With r2SCAN+rVV10, we obtain for NdPdScTe3 [P21/m] an electric field gradient Vzz at Pd of 2.03 ×10²¹ V/m², an asymmetry parameter η of the Pd EFG tensor of 0.34, a magnitude of CQ(Pd) of 32.3 MHz, a highest ν_NQR(Pd) of 9.50 MHz, an electric field gradient Vzz at Sc of 0.64 ×10²¹ V/m² and an asymmetry parameter η of the Sc EFG tensor of 0.94.

With r2SCAN, we obtain for CoZn4 [I4/m] a density of electronic states at εF of 0.14 per eV per atom.

With r2SCAN, we obtain for WAgAsO₆ [#163] an electric field gradient Vzz at Ag of -0.44 ×10²¹ V/m², an asymmetry parameter η of the Ag EFG tensor of 0.00, an electric field gradient Vzz at W of 15.8 ×10²¹ V/m², an asymmetry parameter η of the W EFG tensor of 0.00, an electric field gradient Vzz at As of -0.69 ×10²¹ V/m² and an asymmetry parameter η of the As EFG tensor of 0.00.

Calculations on Al₂CuRh₂FeTi₂ [#115] with r2SCAN yield an average volume per atom of 13.6 Å³/atom.

With rSCAN, we obtain for CuHf₂Ge [#123] a density of states within about 0.2 eV of the Fermi energy of 0.695 states/eV per atom and a Fermi velocity averaged over the Fermi surface of 3.478 10⁵ m/s.

With r2SCAN+DMFT at 600 K, we obtain for Mn₄Cu₃SrO₁₂ [#204] a magnetic-ion character at the poorer band edge in DMFT, set to 0 if gapless or if a wide band determines the gap of 14 %.

Calculations on Ti₃Cu₂O₈ [#12] with r2SCAN yield a total magnetic moment per atom of 0.00 Bohr magnetons per atom.

Calculations on CrN [#59] with r2SCAN yield a product of resistivity and electron mean free path along the least favourable axis of 26.7 ×10⁻¹⁶ Ω m².

Calculations on Cu₂KCsC₄ [#123] (same cell size and shape as KRbCu₂C₄) with HSE06 yield a calculated minimum vertical band gap of 2.712 eV and a median energy of optical excitations of 6.010 eV.

Calculations on InMgSr₃ [#63] with r2SCAN yield an absorption cross section per unit volume of a small sphere in water from 400 to 700 nm of 38 μm²/μm³ and an absorption cross section per unit volume of a small sphere in water from 700 to 1350 nm of 6.8 μm²/μm³.

With r2SCAN+U shifted to the HSE06 gap, we obtain for MnFe₃Cr₂P₆O₂₄ [#1] a refractive index at 589 nm at 41° to the c axis of 1.84, a refractive index at 589 nm in a direction 53° from the b axis of 1.86 and a refractive index n at 22° from [100] (λ = 589 nm) of 1.88.

With r2SCAN, we obtain for NiTaHf₂ [#123] an average volume per atom of 17.9 Å³/atom.

With r2SCAN, we obtain for Zn₆RuY₂ [#164] an electric field gradient Vzz at Zn of -3.90 ×10²¹ V/m², an asymmetry parameter η of the Zn EFG tensor of 0.10, a magnitude of CQ(Zn) of 11.5 MHz and a highest ν_NQR(Zn) of 3.44 MHz.

Calculations on HfLuB4 [Pmmm] with LDA yield a lowest optical phonon frequency at Γ (imaginary shown as negative) of 161.2 cm⁻¹.

Calculations on VBaO₃Cl [#62] with r2SCAN yield a lattice vibrational free energy at 50 K of 59 meV/atom, a lattice vibrational free energy at 100 K of 56 meV/atom, a lattice vibrational free energy at 200 K of 42 meV/atom, a lattice vibrational free energy at 298 K of 20 meV/atom, a lattice vibrational free energy at 600 K of -85 meV/atom and a lattice vibrational free energy at 1000 K of -280 meV/atom.

With r2SCAN+rVV10, we obtain for hexagonal Mg (0001) deposited on cubic CdS (111)A (remark: this method failed a lab check: work of separation) a work per unit area to separate the interface into two free surfaces of 1.12 J m⁻².

Calculations on SnCaSeO₆ [#149] with DD-RSH-CAM yield a calculated minimum vertical band gap of 6.382 eV.

With r2SCAN+SOC, we obtain for MnCuSe₂ [#115] a magnetocrystalline anisotropy energy per unit volume of -0.37 MJ/m³, a MCA energy of -0.21 meV per magnetic atom and a spin contribution to the magnetization of 0.52 T.

Calculations on Zn₄NiY [#194] with r2SCAN yield a density of 7.20 g/cc, a decomposition energy (negative if stable) of 1 meV/atom, a cohesive energy per atom of 2.83 eV per atom and a D(EF) of 0.54 per eV per atom.

Calculations on Rh₄NiSr₂As₃ [#115] with r2SCAN yield a total magnetic moment per atom of 0.10 Bohr magnetons per atom.

With HSE06+SOC, we obtain for In₀.₁₈₇₅Al₀.₈₁₂₅As₀.₄₃₇₅Sb₀.₅₆₂₅/AlPSb (75% Sb) (substrate: InP₀.₈₁₂₅Sb₀.₁₈₇₅(001)) a CBO (second layer − the first layer) of -0.172 eV, a VBO (first layer − the second layer) of -0.008 eV, a calculated band gap Eg of the first layer of 1.509 eV and a calculated band gap Eg of the second layer of 1.330 eV.

With r2SCAN, we obtain for NpCaLiO₅ [#15] an E_hull of 59 meV/atom, a cohesive energy per atom of 5.59 eV per atom, a density of 5.44 g/cc and a DFT+SOC formation energy of -2.858 eV per atom.

Calculations on NbO2 [C2/m] with r2SCAN yield a mean net atomic charge of Nb from Bader analysis of 2.43 e and a mean net atomic charge of O from Bader analysis of -1.22 e.

Calculations on CdHo₂Te₄ [#227] with r2SCAN yield an average volume per atom of 35.2 Å³/atom.

Calculations on AlW₅V₆ [#65] with r2SCAN yield a real part of the relative permittivity at 633 nm of -2.1 and an ε″(633 nm) of 26.

Calculations on SrZn2GaAl [I4mm] with r2SCAN yield a minimum Ga–Al interatomic distance of 2.59 Å, a minimum Zn–Ga interatomic distance of 2.59 Å and a minimum Sr–Ga interatomic distance of 3.33 Å.

With r2SCAN+rVV10, we obtain for a dilute W solute in Bi3Te2S [P-3m1] (remark: it replaces Bi; with a chemical potential of 0.0 eV for the replaced atom) an enthalpy of dissolution of the solute from its elemental form of 1.66 eV.

Calculations on MnCrV₂ [#123] with r2SCAN yield a total magnetic moment per atom of 0.17 Bohr magnetons per atom.

Calculations on YLiSe₂ [#141] with HSEsol+SOC yield a lowest optical phonon frequency at Γ (imaginary shown as negative) of 77.98 cm⁻¹.

With r2SCAN, we obtain for In₄Ni₁₅V [#123] a product of resistivity and electron mean free path along the least favourable axis of 40.5 ×10⁻¹⁶ Ω m² and a transport spin polarisation of 25 %.

Calculations on Cr₃Zn₂O₈ [#12] with rMS-RPBEl yield a density of states within about 0.4 eV of the Fermi energy of 0.319 states/eV per atom, a spin polarisation of the electronic states near the Fermi level of 100 % and a largest local spin magnetic moment μ_spin of 2.196 μ_B.

Calculations on Ga₂Zn₃Mg₂ [#12] with r2SCAN yield an average atomic basin volume of magnesium from Bader analysis of 6.9 Å³, an average atomic basin volume of zinc from Bader analysis of 18.8 Å³ and an average atomic basin volume of gallium from Bader analysis of 25.9 Å³.